Simulation summary

an independent-particle absorption spectrum (r2SCAN, shifted to HSE06's gap) gives gamma-In2Se3 a theoretical blueshift of the optical absorption onset from the electronic band gap of 0.15 eV, a 589 nm birefringence of 0.195 and a RI at 589 nm of 2.97. an independent-particle absorption spectrum (r2SCAN, shifted to HSE06's gap) predicts that monoclinic HoTa3O9 (P21/m) (gap: HSE06, wavelength: 589, thickness: 500) (remark: 4f levels left out) has a theoretical blueshift of the optical absorption onset from the electronic band gap of 0.16 eV, a RI at 589 nm of 2.18 and a 589 nm birefringence of 0.084. r2SCAN gives monoclinic Cs2Ti5O11 (C2/m) (gap: own, wavelength: 589, thickness: 500) a theoretical blueshift of the optical absorption onset from the electronic band gap of 0.04 eV, a theoretical Kane energy at the minimum direct band gap of 0.26 eV, a RI at 589 nm of 2.05 and a 589 nm birefringence of 0.131. an independent-particle absorption spectrum (r2SCAN, shifted to HSE06's gap) predicts that orthorhombic ZnSn2O3 (Cmc21) has a theoretical blueshift of the optical absorption onset from the electronic band gap of 0.31 eV, a 589 nm birefringence of 0.055 and a RI at 589 nm of 2.37. an independent-particle absorption spectrum (r2SCAN+rVV10, shifted to HSE06's gap) gives trigonal Lu2ZnS4 (P3m1) (gap: HSE06, wavelength: 589, thickness: 500) a theoretical blueshift of the optical absorption onset from the electronic band gap of 1.30 eV, a RI at 589 nm of 2.53 and a 589 nm birefringence of 0.003. an independent-particle absorption spectrum (r2SCAN+rVV10, shifted to HSE06's gap) gives hexagonal Na2BaNb4O8 (P63/mmc) a theoretical blueshift of the optical absorption onset from the electronic band gap of 0.52 eV, a 589 nm birefringence of 1.293 and a RI at 589 nm of 3.54. r2SCAN predicts that Li2Mg3Si2 (R3m) (gap: own, wavelength: 589, thickness: 500) has a theoretical blueshift of the optical absorption onset from the electronic band gap of 1.00 eV, a theoretical Kane energy at the minimum direct band gap of 0.08 eV, a RI at 589 nm of 4.54 and a 589 nm birefringence of 0.112.